Computed values

crystal  symmetry  method  spin moment of Cu [μB]
Rb2CuCl4  Cmce, no. 64  MS2  0.63